Calculated properties

According to r2SCAN, K$_{2}$Ba$_{5}$Sb$_{4}$ (space group #111) has a total spin moment of 0.00 μB/formula unit.
According to r2SCAN, ZnFe2GeN4 (space group Pmn21) has a total magnetic moment of 0.00 μB per formula unit.